crystal	theory	remark	result
cubic RuS2(100)/cubic CaS(100) heterostructure	r2SCAN+rVV10 with HSE06 band edges	-	VBM of RuS2 relative to CaS 0.648 eV; CBM of RuS2 relative to CaS -0.999 eV
cubic RuSi(110)/cubic Ca3PN(110) heterostructure	r2SCAN+rVV10 with HSE06 band edges	-	VBM of RuSi relative to Ca3PN 0.24 eV; CBM of RuSi relative to Ca3PN -0.69 eV
rhombohedral LiCoO2(10-14)/tetragonal CdZnTe2(001) [zincblende (100)] heterostructure	r2SCAN+rVV10 with HSE06 band edges	-	VBM of LiCoO2 relative to CdZnTe2 -2.03 eV; CBM of LiCoO2 relative to CdZnTe2 0.69 eV
cubic SrS(100)/rhombohedral Ag3AsS3(11-20) heterostructure	r2SCAN+rVV10 with HSE06 band edges	-	VBM of SrS relative to Ag3AsS3 -1.33 eV; CBM of SrS relative to Ag3AsS3 0.313 eV
I-42d ZnSnAs2(100) on F-43m AlP(100)	r2SCAN+rVV10 with HSE06 band edges	-	VBM of ZnSnAs2 relative to AlP 1.32 eV; CBM of ZnSnAs2 relative to AlP -0.305 eV
cubic BaSe(100)/cubic BaS(100) heterostructure, fit 2	r2SCAN+rVV10 with HSE06 band edges	-	VBM of BaSe relative to BaS 0.488 eV; CBM of BaSe relative to BaS 0.0901 eV
trigonal Si3N4(10-10)/cubic LaAlO3(110) heterostructure	r2SCAN+rVV10 with HSE06 band edges	-	VBM of Si3N4 relative to LaAlO3 2.41 eV; CBM of Si3N4 relative to LaAlO3 3.68 eV
P-421m BaTe3(001) on Pa-3 PtP2(100)	r2SCAN+rVV10 with HSE06 band edges	-	VBM of BaTe3 relative to PtP2 -0.0161 eV; CBM of BaTe3 relative to PtP2 -0.391 eV
Pnma La2TiO5(100) on R-3m NaHoS2(10-14), fit 2	r2SCAN+rVV10 with HSE06 band edges	4f levels left out	VBM of La2TiO5 relative to NaHoS2 -1.37 eV; CBM of La2TiO5 relative to NaHoS2 0.619 eV
rhombohedral YOF(0001)/tetragonal YPO4(110) heterostructure	r2SCAN+rVV10 with HSE06 band edges	-	VBM of YOF relative to YPO4 0.62 eV; CBM of YOF relative to YPO4 -0.59 eV
F-43m ZnTe(110) on Pnma Ca2Si(100), fit 2	r2SCAN+rVV10 with HSE06 band edges	-	VBM of ZnTe relative to Ca2Si -0.590 eV; CBM of ZnTe relative to Ca2Si 0.767 eV
tetragonal SnO2(100)/tetragonal AuI(001) heterostructure	r2SCAN+rVV10 with HSE06 band edges	-	VBM of SnO2 relative to AuI -3.52 eV; CBM of SnO2 relative to AuI -2.77 eV
Pnma GeSe(100) on Fm-3m MgO(100)	r2SCAN+rVV10 with HSE06 band edges	-	VBM of GeSe relative to MgO 1.33 eV; CBM of GeSe relative to MgO -4.03 eV
tetragonal CuGaS2(101)/monoclinic NdCuS2(001) heterostructure	r2SCAN+rVV10 with HSE06 band edges	4f levels left out	VBM of CuGaS2 relative to NdCuS2 0.0632 eV; CBM of CuGaS2 relative to NdCuS2 0.176 eV
rhombohedral CdCN2(11-20)/cubic MgO(100) heterostructure	r2SCAN+rVV10 with HSE06 band edges	-	VBM of CdCN2 relative to MgO 1.11 eV; CBM of CdCN2 relative to MgO -1.99 eV
Pnma LaInO3(100) on P21/c As2S3(010)	r2SCAN+rVV10 with HSE06 band edges	-	VBM of LaInO3 relative to As2S3 -0.780 eV; CBM of LaInO3 relative to As2S3 0.865 eV
orthorhombic Sb2S3(100)/cubic RbI(100) heterostructure	r2SCAN+rVV10 with HSE06 band edges	-	VBM of Sb2S3 relative to RbI 0.467 eV; CBM of Sb2S3 relative to RbI -2.35 eV
cubic Cu2O(111)/hexagonal K3As(0001) heterostructure	r2SCAN+rVV10 with HSE06 band edges	-	VBM of Cu2O relative to K3As -0.0577 eV; CBM of Cu2O relative to K3As 1.17 eV
cubic PbS(110)/tetragonal CuInS2(101) heterostructure	r2SCAN+rVV10 with HSE06 band edges	-	VBM of PbS relative to CuInS2 0.191 eV; CBM of PbS relative to CuInS2 -0.554 eV
rhombohedral MgPSe3(0001)/cubic HfO2(111) heterostructure	r2SCAN+rVV10 with HSE06 band edges	-	VBM of MgPSe3 relative to HfO2 0.839 eV; CBM of MgPSe3 relative to HfO2 -1.59 eV
cubic CeO2(111)/cubic CaF2(111) heterostructure	r2SCAN+rVV10 with HSE06 band edges	-	VBM of CeO2 relative to CaF2 2.48 eV; CBM of CeO2 relative to CaF2 -3.53 eV
orthorhombic ThSe2(001)/trigonal SrMg2As2(0001) heterostructure	r2SCAN+rVV10 with HSE06 band edges	-	VBM of ThSe2 relative to SrMg2As2 -0.193 eV; CBM of ThSe2 relative to SrMg2As2 -1.00 eV
monoclinic La2Si2O7(001)/tetragonal CdGeAs2(110) heterostructure	r2SCAN+rVV10 with HSE06 band edges	-	VBM of La2Si2O7 relative to CdGeAs2 -2.72 eV; CBM of La2Si2O7 relative to CdGeAs2 3.77 eV
orthorhombic YScO3(100)/tetragonal CuGaSe2(110) heterostructure	r2SCAN+rVV10 with HSE06 band edges	-	VBM of YScO3 relative to CuGaSe2 -2.76 eV; CBM of YScO3 relative to CuGaSe2 2.18 eV
rhombohedral CuCrO2(01-12)/cubic GaAs(110) heterostructure	r2SCAN+rVV10 with HSE06 band edges	-	VBM of CuCrO2 relative to GaAs -1.02 eV; CBM of CuCrO2 relative to GaAs 0.937 eV
rhombohedral Al4C3(0001)/rhombohedral Ca2PI(0001) heterostructure	r2SCAN+rVV10 with HSE06 band edges	-	VBM of Al4C3 relative to Ca2PI 1.47 eV; CBM of Al4C3 relative to Ca2PI 1.28 eV
tetragonal CaCrO4(100)/tetragonal YVO4(100) heterostructure	r2SCAN+rVV10 with HSE06 band edges	-	VBM of CaCrO4 relative to YVO4 -0.401 eV; CBM of CaCrO4 relative to YVO4 -1.30 eV
cubic BP(110)/tetragonal CuInTe2(110) heterostructure	r2SCAN+rVV10 with HSE06 band edges	-	VBM of BP relative to CuInTe2 -0.0118 eV; CBM of BP relative to CuInTe2 1.11 eV
orthorhombic BiInO3(010)/cubic ZnTe(110) heterostructure	r2SCAN+rVV10 with HSE06 band edges	-	VBM of BiInO3 relative to ZnTe -1.67 eV
P-4m2 HgCdTe2(112) [zincblende (110)] on I-42d AgAlSe2(101)	r2SCAN+rVV10 with HSE06 band edges	-	VBM of HgCdTe2 relative to AgAlSe2 0.85 eV; CBM of HgCdTe2 relative to AgAlSe2 -1.03 eV
cubic PbTe(100)/orthorhombic GeSe(100) heterostructure	r2SCAN+rVV10 with HSE06 band edges	-	VBM of PbTe relative to GeSe -0.107 eV; CBM of PbTe relative to GeSe -1.05 eV
F-43m CdSe(100) on F-43m GaSb(100), fit 2	r2SCAN+rVV10	-	VBM of CdSe relative to GaSb -1.09 eV